1. Ir2NaSi2 (space group I4/mmm, no. 139): DFT-PBEsol unit cell volume (Z = 2) 161.3 Å³
2. BeZnGe2As4 (space group I-4): DFT (r2SCAN) volume of the unit cell 337.9 Å³, number of formula units Z 2, volume per atom 21.12 Å³
3. Ba2CuPoO6 (space group Fm-3m): DFT (r2SCAN) unit cell volume (Z = 4) 562.8 Å³
4. AgGa5Se8 (space group P1, no. 1): r2SCAN+rVV10 unit cell volume 1364 Å³, number of formula units Z 4
5. MoS3 (space group Imma, no. 74): hybrid DFT (HSE06) conventional cell volume 303.3 Å³, number of formula units Z 4
6. Ag2InY3 (space group P4/mmm, no. 123): DFT (r2SCAN) unit cell volume 148.6 Å³, number of atoms in the cell 6, volume per atom 24.77 Å³
7. GdRh2Si2 (space group I4/mmm, no. 139): DFT (r2SCAN) unit-cell volume (Z = 2) 164.4 Å³
8. CdSn2Te3 (space group C2/c, no. 15): DFT-PBEsol conventional cell volume 706.3 Å³, number of formula units Z 4, volume per atom 29.43 Å³
9. CaYAg2Ge2 (space group P-3m1): DFT (r2SCAN) unit cell volume 130.4 Å³, number of formula units Z 1
10. CuAu-ordered GaAlAs2 (space group P-4m2): DFT-PBE unit cell volume (4 atoms) 94.66 Å³
11. AgAl2CuSe4 (space group Amm2, no. 38): B1WC unit cell volume (16 atoms) 360.6 Å³
12. Ga2Se2Zr5 (space group Cmce, no. 64): DFT (r2SCAN) cell volume 707.8 Å³, number of formula units Z 4, volume per atom 19.66 Å³
13. Mo2NiSi2 (space group C2/m, no. 12): DFT (r2SCAN) volume of the conventional unit cell (20 atoms) 264.7 Å³
14. Ta5Te2S2 (space group C2/m): r2SCAN+rVV10 conventional cell volume (18 atoms) 334.1 Å³, volume per atom 18.56 Å³
15. kesterite Cu2GeS4Zn: DFT-PBEsol unit cell volume (Z = 2) 290.8 Å³
16. CsCl-type YSb (space group Pm-3m): MS2 unit cell volume (Z = 1) 53.37 Å³, volume per atom 26.69 Å³